r2SCAN run on NiIrP [Pnma, No. 62] finished: volumetric mass density = 12.29 g/cc, decomposition energy (negative if stable) = 117 meV per atom, E_coh = 5.46 eV/atom, N(EF) = 0.31 per eV per atom
r2SCAN+rVV10 run on Hg₂PoSe [P2/m, No. 10] finished: volumetric mass density = 9.06 g/cc, decomposition energy (negative if stable) = 35 meV per atom, E_coh = 1.77 eV/atom
r2SCAN+rVV10 run on As₄Te₃S₃ [Pmc2₁, No. 26] finished: volumetric mass density = 5.08 g/cc, decomposition energy (negative if stable) = 99 meV per atom, E_coh = 2.90 eV/atom, N(EF) = 0.04 per eV per atom
r2SCAN+rVV10 run on Co₂SbTe [P6̄m2, No. 187] finished: volumetric mass density = 8.45 g/cc, decomposition energy (negative if stable) = 116 meV per atom, E_coh = 3.82 eV/atom, N(EF) = 0.52 per eV per atom
r2SCAN run on divanadium phosphide [I4/mcm, No. 140] finished: volumetric mass density = 5.919 g/cc, average nearest-neighbor distance ⟨dNN⟩ = 2.408 Å, lattice parameter a = 5.569 Å, lattice parameter c = 4.807 Å, mean P-site bond distance (CN = 10) = 2.409 Å
r2SCAN run on Ba₄Ir₄Ga₂SiGe [I4mm, No. 107] finished: volumetric mass density = 8.008 g/cc, average nearest-neighbor distance ⟨dNN⟩ = 2.728 Å, lattice parameter a = 6.074 Å, mean radius of the first coordination shell around the barium site = 3.440 Å
r2SCAN+D4 run on scandium oxybromide [P2₁3, No. 198] finished: volumetric mass density = 4.79 g/cc, decomposition energy (negative if stable) = 211 meV per atom
r2SCAN run on Sc₂SiTe [I4₁/amd, No. 141] finished: volumetric mass density = 4.39 g/cc, decomposition energy (negative if stable) = 102 meV per atom, E_coh = 4.76 eV/atom, N(EF) = 0.15 per eV per atom
r2SCAN run on a-Co–Si–B (75 at.% Co, 15 at.% Si and 10 at.% B) (remark: a learned potential made the glass; some cells are partly ordered) finished: specific mass = 7.92 g/cc
r2SCAN run on a-Fe–Ta–B (75 at.% Fe, 7 at.% Ta and 18 at.% B) (remark: a learned potential made the glass) finished: specific mass = 8.46 g/cc
r2SCAN run on LaBiO₄ [P2₁/c, No. 14] finished: volumetric mass density = 7.77 g/cc, E_coh = 5.07 eV/atom
r2SCAN run on NbInSn [P2/m, No. 10], ISPIN = 1 finished: volumetric mass density = 8.38 g/cc, E_coh = 3.99 eV/atom, N(EF) = 0.725 per eV per atom
r2SCAN+rVV10 run on melt-quenched amorphous Hf₀.₇₁Ti₀.₁₄Al₀.₀₉Zr₀.₀₆Ox (remark: a learned potential made the glass) finished: specific mass = 8.08 g/cc
PBEsol run on CaLaCd [I4mm, No. 107] finished: volumetric mass density = 5.150 g/cc, average nearest-neighbor distance ⟨dNN⟩ = 3.263 Å, lattice parameter a = 3.673 Å, lattice parameter c = 13.93 Å, mean Cd-site bond distance (CN = 8) = 3.274 Å
r2SCAN run on Mo₇S₈ [P1̄, No. 2] finished: volumetric mass density = 5.72 g/cc, decomposition energy (negative if stable) = 62 meV per atom, E_coh = 4.92 eV/atom
r2SCAN run on Fe₂WAl [Fm3̄m, No. 225] finished: volumetric mass density = 10.50 g/cc, decomposition energy (negative if stable) = 64 meV per atom, E_coh = 5.33 eV/atom, N(EF) = 0.36 per eV per atom
r2SCAN run on WReN2 [P63/mmc] finished: volumetric mass density = 15.86 g/cc, decomposition energy (negative if stable) = 190 meV per atom, E_coh = 6.47 eV/atom, N(EF) = 0.33 per eV per atom
r2SCAN run on ThPd₄ [P4/m, No. 83] finished: volumetric mass density = 12.34 g/cc, decomposition energy (negative if stable) = 8 meV per atom, E_coh = 5.27 eV/atom, N(EF) = 0.25 per eV per atom
a learned potential run on melt-quenched amorphous Ta₀.₄Si₀.₃₅Al₀.₁₉Sr₀.₀₆Ox finished: specific mass = 4.496 g/cc, atom density = 65.776 atoms/nm³, ⟨CN_cation⟩ = 4.729
r2SCAN run on SrLaAgS3 [C2/m] finished: volumetric mass density = 4.74 g/cc, decomposition energy (negative if stable) = 41 meV per atom, E_coh = 4.78 eV/atom
r2SCAN run on Be₃CdMg₃S₇ [R3m, No. 160] finished: volumetric mass density = 2.677 g/cc, average nearest-neighbor distance ⟨dNN⟩ = 2.243 Å, lattice parameter a = 3.766 Å, lattice parameter c = 66.17 Å, mean Mg-site bond distance (CN = 4) = 2.395 Å
r2SCAN run on LaIrTe [Pnma, No. 62] finished: volumetric mass density = 10.23 g/cc, E_coh = 5.51 eV/atom, N(EF) = 0.181 per eV per atom
r2SCAN run on ScFe₈Ga₄ [I4/mmm, No. 139] finished: volumetric mass density = 7.21 g/cc, decomposition energy (negative if stable) = 88 meV per atom, E_coh = 4.19 eV/atom, N(EF) = 0.55 per eV per atom
r2SCAN run on ZrNiGe [Pnma, No. 62] finished: volumetric mass density = 7.93 g/cc, decomposition energy (negative if stable) = 33 meV per atom, E_coh = 5.56 eV/atom, N(EF) = 0.17 per eV per atom